First-principles data

r²SCAN gives Nb<sub>6</sub>AlSb [#200] a plasma frequency of 3.18 eV, a rms Fermi velocity of 2.50 ×10⁵ m/s, a resistivity times mean free path of 13.7 ×10⁻¹⁶ Ω m² and a spin polarisation of current of -30 %. r2SCAN+rVV10 gives Y<sub>6</sub>Sb<sub>3</sub>AsS<sub>2</sub> [#12] an elastic constant (C44) of 67.7 GPa, an elastic constant (C55) of 67.6 GPa, an elastic constant (C66) of 48.4 GPa, an elastic constant (C15) of -19.9 GPa, an elastic constant (C25) of 19.9 GPa and an elastic constant (C35) of 0.1 GPa. r2SCAN+rVV10 gives RbTbCdTe<sub>3</sub> [#63] a shear modulus of 13.5 GPa, a Young's modulus of 33.9 GPa, a Poisson ratio of 0.25, a density of 5.82 g/cm³, a hydrostatic bulk modulus of 21.1 GPa and a universal anisotropy index of 2.1. r2SCAN+U gives Fe<sub>2</sub>PdO<sub>5</sub> [#15] a bulk modulus of 198 GPa. SevenNet-0 (machine-learned potential) gives Hf<sub>4</sub>Nb<sub>4</sub>Ni<sub>3</sub>Pd [#107] a shear modulus (Hill average) of 20.58 GPa, a Young's modulus (Hill average) of 58.82 GPa, a highest zone-centre vibration of the computed cell of 184.8 cm⁻¹, an energy of mixing from HfNbPd and HfNbNi in the P4/nmm structure of 14.01 meV/atom, a Poisson's ratio (Hill average) of 0.429 and a longitudinal speed of sound in a polycrystal of 3.882 km/s. r2SCAN with HSE06 band edges predicts that N<sub>O</sub> in TiGeO<sub>4</sub> [#14] (atomic position 4e: 0.35, 0.7, 0.66) has a zero phonon line (hole capture at charge -1) of 1.73 eV, a relaxation energy (hole capture at charge -1) of 1.07 eV, a mean phonon energy (hole capture at charge -1) of 58 meV, a lower bound on the Huang Rhys factor (hole capture at charge -1) of 18.4, a classical barrier to nonradiative capture (hole capture at charge -1) of 0.10 eV and an emission peak if radiative (hole capture at charge -1) of 0.67 eV. r2SCAN+rVV10 gives C<sub>4</sub>H<sub>6</sub>CuO<sub>6</sub> [#14] a site moments (Cu) of 0.71 μB. r2SCAN + spin-orbit coupling predicts that holes in CeHf<sub>7</sub>O<sub>16</sub> [#2] has a highest power factor over relaxation time (300 K) of 10 ×10¹⁰ W/(m K² s), a highest power factor over relaxation time (600 K) of 11 ×10¹⁰ W/(m K² s) and a highest power factor over relaxation time (900 K) of 10 ×10¹⁰ W/(m K² s). HSE gives Mo<sub>3</sub>Ru [#10] a theoretical band gap of 0.00 eV. Measurements on Mo3Ru (A15, Pm-3n) find a band gap of 0 eV (a metal, no gap). HSE predicts that Cs2SnICl3 [I4mm] has a theoretical least direct gap of 2.05 eV, a theoretical band gap with spin-orbit coupling of 1.87 eV and a theoretical least direct gap with spin-orbit coupling of 1.87 eV. r2SCAN+rVV10 gives RbCaAs [#129] a nearest neighbours (Ca–As) of 2.95 Å and a nearest neighbours (Rb–As) of 3.47 Å. r²SCAN gives FrRu2O8 [R-3m] a theoretical band gap of 0.00 eV. r²SCAN predicts that Y<sub>2</sub>MnAgC [#123] has a unscreened plasma energy of free electrons of 2.96 eV, a least unscreened plasma energy over polarisations of 2.85 eV, a lowest plasmon of 6.66 eV, a sunlight absorbed by an opaque piece of 51 %, a daylight through a 10 nm film of 33 % and a width of hyperbolic range of 0.00 eV. r2SCAN with the gap of HSE06, with independent particles predicts that alpha-Sr<sub>3</sub>(PO<sub>4</sub>)<sub>2</sub> [#166] has a film's extinction coefficient k at 365 nm of 0.00 and a film's refractive index n at 365 nm of 1.75. r²SCAN gives LaRh3Sn2 [P6/mmm] a permittivity at 633 nm (ε1) of -8.3 and a permittivity at 633 nm (ε2) of 16. r2SCAN+U and HSE06 gives Bi<sub>6</sub>CoO<sub>8</sub>(SO<sub>4</sub>)<sub>2</sub> [#5] a largest longitudinal e of 1.35 C/m², a largest longitudinal d of 15.6 pC/N, a largest shear d of 20.5 pC/N, a size of hydrostatic d of 14.7 pC/N, a largest longitudinal g of 72.9 mV m/N and a largest thickness coupling k2 of 9.7 %.